Simulation summary

* alpha-divanadium carbide: r2SCAN rms vibrational amplitude of vanadium along a single axis at T = 0 K 0.037 Å, rms vibrational amplitude of carbon along a single axis at T = 0 K 0.050 Å
* Zn3MnSe4 in No. 121: r2SCAN rms vibrational amplitude of zinc along a single axis at T = 0 K 0.049 Å, rms vibrational amplitude of manganese along a single axis at T = 0 K 0.050 Å, rms vibrational amplitude of selenium along a single axis at T = 0 K 0.043 Å
* AgCuHgSiSe4 in I-4: r2SCAN rms vibrational amplitude of silver along a single axis at T = 0 K 0.055 Å, rms vibrational amplitude of copper along a single axis at T = 0 K 0.056 Å, rms vibrational amplitude of mercury along a single axis at T = 0 K 0.047 Å, rms vibrational amplitude of silicon along a single axis at T = 0 K 0.049 Å, rms vibrational amplitude of selenium along a single axis at T = 0 K 0.045 Å
* Ba2PrRuO6 in No. 12: r2SCAN rms vibrational amplitude of barium along a single axis at T = 0 K 0.040 Å, rms vibrational amplitude of praseodymium along a single axis at T = 0 K 0.031 Å, rms vibrational amplitude of ruthenium along a single axis at T = 0 K 0.030 Å, rms vibrational amplitude of oxygen along a single axis at T = 0 K 0.065 Å